{"formula": "V3O2F5", "sg": "Immm", "xc": "DFT-HSE06", "size of the largest magnetic moment inside any vanadium atomic sphere [μ_B]": 1.55}
{"formula": "triclinic CaLaFeVO6", "sg": "P1", "xc": "DFT-HSE06", "size of the largest magnetic moment inside any iron atomic sphere [μ_B]": 3.98, "size of the largest magnetic moment inside any vanadium atomic sphere [μ_B]": 0.77, "size of the largest magnetic moment inside any oxygen atomic sphere [μ_B]": 0.10}
{"formula": "triclinic Mn5(SO4)(OH)8", "sg": "P-1", "xc": "DFT-HSE06", "size of the largest magnetic moment inside any manganese atomic sphere [μ_B]": 4.27}
{"formula": "YCrMoO6", "sg": "P-31c", "xc": "DFT-HSE06", "size of the largest magnetic moment inside any chromium atomic sphere [μ_B]": 2.43}
{"formula": "orthorhombic Ba2GaTiSe5", "sg": "Cmc21", "xc": "DFT-HSE06", "size of the largest magnetic moment inside any titanium atomic sphere [μ_B]": 0.85}
{"formula": "cubic Rb4Cu3HgF12", "sg": "Im-3m", "xc": "DFT-HSE06", "size of the largest magnetic moment inside any copper atomic sphere [μ_B]": 0.84}
{"formula": "Ba2Rh3IrO12", "sg": "R3m", "xc": "DFT-HSE06", "size of the largest magnetic moment inside any rhodium atomic sphere [μ_B]": 0.81, "size of the largest magnetic moment inside any iridium atomic sphere [μ_B]": 0.60, "size of the largest magnetic moment inside any oxygen atomic sphere [μ_B]": 0.31}
{"formula": "monoclinic ZrVO4", "sg": "P21/c", "xc": "DFT-HSE06", "size of the largest magnetic moment inside any vanadium atomic sphere [μ_B]": 0.82}
{"formula": "orthorhombic Ra2LuMoO6", "sg": "Immm", "xc": "DFT-HSE06", "size of the largest magnetic moment inside any molybdenum atomic sphere [μ_B]": 0.53}
{"formula": "orthorhombic RbLuFeO3", "sg": "Cmcm", "xc": "DFT-HSE06", "size of the largest magnetic moment inside any iron atomic sphere [μ_B]": 3.21}
{"formula": "monoclinic KLiWF6", "sg": "C2/c", "xc": "DFT-HSE06", "size of the largest magnetic moment inside any tungsten atomic sphere [μ_B]": 0.92}
{"formula": "triclinic Tl2FeF6", "sg": "P-1", "xc": "DFT-HSE06", "size of the largest magnetic moment inside any iron atomic sphere [μ_B]": 4.08, "size of the largest magnetic moment inside any thallium atomic sphere [μ_B]": 0.16}
{"formula": "monoclinic CsMoP2O7", "sg": "P21/c", "xc": "DFT-HSE06", "size of the largest magnetic moment inside any molybdenum atomic sphere [μ_B]": 1.75}
{"formula": "NaMnBrCl2", "sg": "Cmcm", "xc": "DFT-HSE06", "size of the largest magnetic moment inside any manganese atomic sphere [μ_B]": 4.52}
{"formula": "monoclinic Cs2TlCu2Cl6", "sg": "C2/m", "xc": "DFT-HSE06", "size of the largest magnetic moment inside any copper atomic sphere [μ_B]": 0.34}
{"formula": "MnV4O12", "sg": "P1", "xc": "DFT-HSE06", "size of the largest magnetic moment inside any manganese atomic sphere [μ_B]": 2.54}